Calculated properties

Q: What does r²SCAN + spin-orbit coupling give for hole transport in NaP$_{15}$ [P$\bar{1}$]?
A: The thermoelectric power (TEP) at 600 K with doping of 1e+18 per cubic centimetre is 728 uV/K, the thermoelectric power (TEP) at 600 K with doping of 1e+19 per cubic centimetre is 529 uV/K, the thermoelectric power (TEP) at 600 K with doping of 1e+20 per cubic centimetre is 331 uV/K and the thermoelectric power (TEP) at 600 K with doping of 1e+21 per cubic centimetre is 135 uV/K.

Task: estimate the HSE06+BSE result for BPH5Br [Cmc21].
Answer: binding energy E$_{bind}$ of the lowest momentum-direct exciton 1.732 eV, energy of the first bright exciton 4.472 eV, optical reflectivity at a wavelength of 589 nm 8.893 % and real part of the complex refractive index at 589 nm 1.850

Q: What does r²SCAN+rVV10 give for CaIn$_2$SnBi$_2$ [Pmc2$_1$]?
A: The CIELAB lightness is 86, the a* coordinate in CIELAB color space is 0.00, the CIE 1976 b* coordinate is 0.00 and the CIELAB chroma is 1.

Q: What does r²SCAN+U give for LuTiO$_3$ [Cc]?
A: The effective density of states in the valence band at room temperature is 1.1e+21 per cm³, the valence-band separation E$_{v1}$ − E$_{v2}$ within the VBM spin channel is 0.00 eV and the separation of the valence-band edges of the two spin channels is 0.34 eV.

Q: What does r²SCAN+rVV10 give for C$_{10}$H$_{16}$N$_2$S$_4$ [P$\bar{1}$]?
A: The stiffness coefficient c$_{24}$ is 1.3 GPa, the stiffness coefficient c$_{25}$ is 1.1 GPa, the stiffness coefficient c$_{26}$ is -3.1 GPa, the stiffness coefficient c$_{34}$ is -1.2 GPa, the stiffness coefficient c$_{35}$ is 0.1 GPa and the stiffness coefficient c$_{36}$ is 1.1 GPa.

Q: What does PET-MAD-S 1.6 (machine-learned potential) give for SrSnF6 [R-3]?
A: The volume is 13 Å³ per atom.

Task: estimate the optB88-vdW result for D022 ZrAl3 [I4/mmm].
Answer: elastic stiffness coefficient c$_{13}$ 39.83 GPa, elastic stiffness coefficient c$_{33}$ 182.4 GPa, elastic stiffness coefficient c$_{44}$ 79.39 GPa, Poisson's ratio (Hill) 0.181, polycrystalline longitudinal elastic wave velocity v$_l$ 7.051 km/s and S-wave velocity of the polycrystalline material 4.402 km/s

Task: estimate the r²SCAN+U result for Na$_2$LiNi$_3$O$_6$ [P$\bar{1}$].
Answer: average electron effective mass 2.20 m_e